Ta<sub>4</sub>Nb<sub>2</sub>Fe<sub>7</sub>H<sub>3</sub> (R32, No. 155) by DFT-r2SCAN → modulus of rigidity (G) 85 GPa, Young's modulus E 219 GPa
Mg4Pd3Ag (R-3m) by DFT-r2SCAN → modulus of rigidity (G) 31.5 GPa, Young's modulus E 85.0 GPa, Poisson ratio (ν) 0.35, calculated density 6.69 g cm⁻³, bulk modulus (K) 94.3 GPa, universal anisotropy factor A<sub>U</sub> 3.3